Simulation summary

- BrHgI [Cmc21, orthorhombic]: r2SCAN+rVV10 unit-cell volume 426.0 Å³, number of formula units Z 4, volume per atom 35.50 Å³
- GeSi [P3m1, trigonal]: GFN1-xTB (tight binding) unit-cell volume (20 atoms) 463.1 Å³, volume per atom 23.15 Å³
- CoHfSi [F-43m, cubic]: DFT (PBEsol) unit-cell volume (12 atoms) 187.0 Å³
- BaO [F-43m, cubic]: DFT-LDA unit-cell volume 194.9 Å³, number of formula units Z 4, volume per atom 24.36 Å³